YMnPd6 in P4/mmm; r2SCAN; V<sub>zz</sub> at the Y nucleus: -0.50 ×10²¹ V/m²; Y-site field-gradient asymmetry parameter: 0.00; V<sub>zz</sub> at the Mn nucleus: -0.38 ×10²¹ V/m²; Mn-site field-gradient asymmetry parameter: 0.00; size of the Mn NMR quadrupolar coupling C<sub>Q</sub>: 3.04 MHz; max. NQR freq. (Mn): 0.912 MHz
Ca<sub>2</sub>FeZnN in P4/mmm, #123; r2SCAN; V<sub>zz</sub> at the Ca nucleus: -4.65 ×10²¹ V/m²; Ca-site field-gradient asymmetry parameter: 0.28; size of the Ca NMR quadrupolar coupling C<sub>Q</sub>: 4.58 MHz; max. NQR freq. (Ca): 0.974 MHz; V<sub>zz</sub> at the Fe nucleus: -8.50 ×10²¹ V/m²; Fe-site field-gradient asymmetry parameter: 0.00
Y<sub>5</sub>Au<sub>2</sub>Si<sub>2</sub> in Cmce, #64; r2SCAN; V<sub>zz</sub> at the Si nucleus: 2.83 ×10²¹ V/m²; Si-site field-gradient asymmetry parameter: 0.45
GaTi<sub>5</sub>S<sub>8</sub> in C2/m, #12; r2SCAN; V<sub>zz</sub> at the Ga nucleus: -1.46 ×10²¹ V/m²; Ga-site field-gradient asymmetry parameter: 0.87; size of the Ga NMR quadrupolar coupling C<sub>Q</sub>: 6.03 MHz; max. NQR freq. (Ga): 3.37 MHz
MnRu5Ga6 in Immm; r2SCAN; V<sub>zz</sub> at the Mn nucleus: 2.74 ×10²¹ V/m²; Mn-site field-gradient asymmetry parameter: 0.88; size of the Mn NMR quadrupolar coupling C<sub>Q</sub>: 21.9 MHz; max. NQR freq. (Mn): 5.90 MHz
Sr<sub>8</sub>As<sub>2</sub>N<sub>3</sub> in C2/m, #12; r2SCAN+rVV10; V<sub>zz</sub> at the As nucleus: -6.70 ×10²¹ V/m²; As-site field-gradient asymmetry parameter: 0.18; size of the As NMR quadrupolar coupling C<sub>Q</sub>: 50.4 MHz; max. NQR freq. (As): 25.3 MHz
Sc6GeAs5 in C2/m; r2SCAN; V<sub>zz</sub> at the Ge nucleus: 1.16 ×10²¹ V/m²; Ge-site field-gradient asymmetry parameter: 0.17; size of the Ge NMR quadrupolar coupling C<sub>Q</sub>: 5.50 MHz; max. NQR freq. (Ge): 0.915 MHz
MgHfIr<sub>2</sub> in P4/mmm, #123; r2SCAN; V<sub>zz</sub> at the Mg nucleus: -0.07 ×10²¹ V/m²; Mg-site field-gradient asymmetry parameter: 0.00; size of the Mg NMR quadrupolar coupling C<sub>Q</sub>: 0.331 MHz; max. NQR freq. (Mg): 0.099 MHz; V<sub>zz</sub> at the Hf nucleus: 4.28 ×10²¹ V/m²; Hf-site field-gradient asymmetry parameter: 0.00
Y<sub>2</sub>MgRuC in P4/mmm, #123; r2SCAN; V<sub>zz</sub> at the Y nucleus: -14.6 ×10²¹ V/m²; Y-site field-gradient asymmetry parameter: 0.71; V<sub>zz</sub> at the Mg nucleus: -1.07 ×10²¹ V/m²; Mg-site field-gradient asymmetry parameter: 0.00; size of the Mg NMR quadrupolar coupling C<sub>Q</sub>: 5.15 MHz; max. NQR freq. (Mg): 1.54 MHz
Zr<sub>4</sub>Mo<sub>2</sub>Ga<sub>3</sub>C<sub>3</sub> in C2/c, #15; r2SCAN; V<sub>zz</sub> at the Mo nucleus: -0.95 ×10²¹ V/m²; Mo-site field-gradient asymmetry parameter: 0.95; size of the Mo NMR quadrupolar coupling C<sub>Q</sub>: 0.507 MHz; max. NQR freq. (Mo): 0.135 MHz
Ca3Rh2Sn7 in Cmmm; r2SCAN; V<sub>zz</sub> at the Rh nucleus: -2.43 ×10²¹ V/m²; Rh-site field-gradient asymmetry parameter: 0.44
CsNiUSe<sub>3</sub> in Cmcm, #63; r2SCAN+rVV10; V<sub>zz</sub> at the Cs nucleus: 7.00 ×10²¹ V/m²; Cs-site field-gradient asymmetry parameter: 0.68; size of the Cs NMR quadrupolar coupling C<sub>Q</sub>: 0.581 MHz; max. NQR freq. (Cs): 0.118 MHz; V<sub>zz</sub> at the Ni nucleus: -6.05 ×10²¹ V/m²; Ni-site field-gradient asymmetry parameter: 0.70
Ta6FeSn2 in P-62m; r2SCAN; V<sub>zz</sub> at the Fe nucleus: 2.71 ×10²¹ V/m²; Fe-site field-gradient asymmetry parameter: 0.00; V<sub>zz</sub> at the Sn nucleus: 8.93 ×10²¹ V/m²; Sn-site field-gradient asymmetry parameter: 0.00
La<sub>2</sub>Al<sub>3</sub>Si in Pmm2, #25; r2SCAN; V<sub>zz</sub> at the Si nucleus: -1.10 ×10²¹ V/m²; Si-site field-gradient asymmetry parameter: 0.72
Rb2Na2BaSb2 in R-3m; r2SCAN+rVV10; V<sub>zz</sub> at the Sb nucleus: 0.34 ×10²¹ V/m²; Sb-site field-gradient asymmetry parameter: 0.00; size of the Sb NMR quadrupolar coupling C<sub>Q</sub>: 4.50 MHz; max. NQR freq. (Sb): 1.35 MHz
Na<sub>4</sub>Au<sub>2</sub>BiSb in Amm2, #38; r2SCAN+rVV10; V<sub>zz</sub> at the Bi nucleus: -35.4 ×10²¹ V/m²; Bi-site field-gradient asymmetry parameter: 0.63; size of the Bi NMR quadrupolar coupling C<sub>Q</sub>: 362 MHz; max. NQR freq. (Bi): 58.3 MHz; V<sub>zz</sub> at the Sb nucleus: -14.9 ×10²¹ V/m²; Sb-site field-gradient asymmetry parameter: 0.26